crystal & symmetry & method & result \\
\hline
CaTm$_4$OsTe$_4$ & I4/m & r2SCAN+rVV10 & cell volume 567.4 Å³; number of formula units Z 2 \\
LaTlSe$_2$ & R-3m & PBEsol & cell volume (hexagonal axes, 12 atoms) 369.5 Å³ \\
Ti2FeIr2PdAl2 & P-4m2 & PET-OMat-S (machine-learned potential) & cell volume 113.1 Å³; number of atoms in the cell 8; volume per atom 14.13 Å³ \\
NaCl-type BaS & - & PBE+D3(BJ) & cell volume (8 atoms) 264.2 Å³ \\
Zr$_2$TaB$_6$ & P6/mmm & PBE & cell volume 88.92 Å³; number of formula units Z 1 \\
Ga$_3$Al$_2$P$_4$Sb & R3m & GFN1-xTB (tight binding) & cell volume (hexagonal axes) 692.9 Å³; number of formula units Z 3 \\
CrUSe$_4$ & P2/m & r2SCAN+rVV10 & cell volume (6 atoms) 153.2 Å³ \\
U2NiSb4 & P-4m2 & PBE & cell volume 170.1 Å³; number of formula units Z 1 \\
MgPb$_4$Te$_4$Se & C2/m & LDA & cell volume 596.0 Å³; number of formula units Z 2 \\
KZr$_3$O$_6$ & Cm & PBEsol & cell volume (20 atoms) 265.0 Å³ \\
Mo$_6$MnFeAl$_4$C$_4$ & Cm & PBEsol & cell volume (Z = 2) 397.9 Å³ \\
CuZn$_2$GaTe$_4$ & I-42m & r2SCAN+D3(BJ)-ATM & cell volume (Z = 2) 440.7 Å³ \\
MgAuZn & Cmcm & r2SCAN+rVV10 & cell volume (12 atoms) 207.2 Å³ \\
AgLaO$_2$ & R-3m & PBEsol & cell volume (hexagonal axes, 12 atoms) 227.2 Å³ \\
BaCaAu$_2$Si$_2$ & Pmm2 & PBE & cell volume 151.8 Å³; number of formula units Z 1; volume per atom 25.30 Å³ \\
Au & Fm-3m & BLYP & cell volume (4 atoms) 77.60 Å³ \\
AgAu$_2$In & P4/mmm & HSE06 & cell volume 74.21 Å³; number of formula units Z 1 \\
ordered Ge$_{0.25}$Si$_{0.75}$O$_2$ & C2/m & LDA & cell volume 195.0 Å³; number of atoms in the cell 24 \\
L12 MnNi$_3$ & Pm-3m & MEAM (force field) & cell volume (Z = 1) 45.16 Å³; volume per atom 11.29 Å³ \\
rock-salt ZrC & Fm-3m & WC & cell volume (Z = 4) 102.3 Å³; volume per atom 12.79 Å³ \\
ReAlSi & Fdd2 & r2SCAN & cell volume (Z = 8) 321.4 Å³ \\
Cr$_2$MoFe & R-3m & MACE-MPA-0 (machine-learned potential) & cell volume (hexagonal axes) 156.1 Å³; number of atoms in the cell 12 \\
VOs$_3$B$_4$ & P-6m2 & r2SCAN & cell volume (8 atoms) 81.68 Å³ \\
AcZn$_2$PN$_4$ & I-42m & r2SCAN+rVV10 & cell volume (16 atoms) 197.9 Å³ \\